Measurements on VN (NaCl type, Fm-3m) find a cohesive energy of 6.24 eV per atom. Measurements on VN (face-centred cubic, Fm-3m) find a density of 6.13 g/cm³. Calculations on the vanadium nitride VN (I4/mmm) with r2SCAN yield a density of 6.04 g/cc, a signed distance to the hull of all other phases (positive above) of 132 meV atom⁻¹, an atomisation energy per atom of 5.95 eV/atom and a density of states at the Fermi energy of 0.68 per eV per atom. Calculations on the gadolinium chromium chloride GdCrCl₆ (C2) with r2SCAN+U+rVV10 yield a Gd magnetic moment of 6.94 μ_B and a Cr magnetic moment of -2.74 μ_B. With r2SCAN, we obtain for La₂PdGa₂ intermetallic (C2/m) a volume-normalized absorption cross section of a small nanosphere in water (400–700 nm) of 23 μm²/μm³ and a volume-normalized absorption cross section of a small nanosphere in water (700–1350 nm) of 5.9 μm²/μm³. With r2SCAN+SOC, we obtain for positive charge carriers (holes) in silver mercury aluminum selenide AgHg₂AlSe₄ (I4̄2m) (remark: The undoped crystal's own electrons and holes change the coefficient by 10 μV/K or more up to 10¹⁹ per cm³ at 600 K and up to 10²⁰ at 900 K, and the second set's often at heavier doping and lower temperature too. Those values, of which some even have their sign reversed, hang on the gap, and on giving electrons and holes the same relaxation time. r2SCAN usually makes a gap too narrow. HSE06 gives these bands a gap of 0.93 eV) a maximum power factor divided by relaxation time at 300 K of 20 ×10¹⁰ W/(m K² s), a maximum power factor divided by relaxation time at 600 K of 42 ×10¹⁰ W/(m K² s) and a maximum power factor divided by relaxation time at 900 K of 55 ×10¹⁰ W/(m K² s). With r2SCAN, we obtain for a (001) slab of Ba₂Ag₃AlSn₄ intermetallic (P4̄m2) (top layer half a plane of Ba, then Ag) a vacuum work function of 1.69 eV. Calculations on ScTi₃Ru₄ intermetallic (Pmmm) with r2SCAN yield an elastic stiffness C11 of 407 GPa, an elastic stiffness C12 of 107 GPa, an elastic stiffness C13 of 112 GPa, an elastic stiffness C22 of 340 GPa, an elastic stiffness C23 of 174 GPa and an elastic stiffness C33 of 340 GPa. Calculations on BCGa₂Hf₄ (R3m) (2 + 2 superlattice) with r2SCAN yield a density of 10.79 g/cc, a mean nearest-neighbour distance of 2.460 angstrom, a unit-cell edge length a of 3.312 angstrom, a c lattice constant of 85.13 angstrom, an average distance d_avg from C to the 6 nearest atoms of 2.279 angstrom and an average distance d_avg from B to the 6 nearest atoms of 2.315 angstrom. With r2SCAN+U, we obtain for the (101) surface of Sr2FeO3F (P4/nmm) (ending in half a plane of Fe2O2 over OF, from the bulk band edges) a VBM depth below vacuum of 4.54 eV. Calculations on the lithium cadmium ruthenium fluoride LiCdRuF₆ (P3̄1c) with r2SCAN shifted to the HSE06 gap yield a direct absorption onset at α = 1 μm⁻¹ of 4.33 eV, a calculated energy difference ΔE (absorption onset minus band gap) of 1.55 eV, a direct absorption onset at α = 10 μm⁻¹ of 6.93 eV, a direct absorption coefficient at 589 nm of 0.00 per μm and a photovoltaic efficiency limit of a 0.5 μm film from direct optical transitions of 1.8 %. With r2SCAN+rVV10, we obtain for AsAt₅Ca₄ (C2/m) an average volume of calcium atoms by Bader partitioning of 15.0 Å^3, an average volume of arsenic atoms by Bader partitioning of 44.3 Å^3 and an average volume of astatine atoms by Bader partitioning of 54.6 Å^3. Calculations on Eu₂O₁₀P₃ (Cm) with r2SCAN yield a DOS at the Fermi level of 0.74 per eV per atom. Calculations on CuGa15S16 (P3m1) with HSE06+D3 yield a formation energy of -0.69 eV/atom.